Computed values

formula & space group & method & remark & conduction-band effective mass [mₑ] \\
\hline
TiSn₂S₄Se₂ & P-3m1, no. 164 & DFT-LDA & doubtful: the gap is so narrow that the bands may be inverted & 0.68 \\
Eu₂(C₄O₄)₂(C₂O₄)·4H₂O & P2₁/c, no. 14 & r2SCAN+rVV10 & - & 18.00 \\